Simulation summary

compound  space group  functional  result
trigonal ZnMn2As2  P-3m1  BLYP  volume of the unit cell 114.5 Å³; number of atoms in the cell 5; volume per atom 22.89 Å³
trigonal HgCaRb2F6  P-3m1  r²SCAN  volume of the unit cell 564.9 Å³; number of atoms in the cell 30; volume per atom 18.83 Å³
D022 NbAl3  I4/mmm  GGA-PBEsol  volume of the unit cell (8 atoms) 125.2 Å³
cubic InCu2Mg  Fm-3m  GGA-PBEsol  volume of the unit cell 246.7 Å³; number of atoms in the cell 16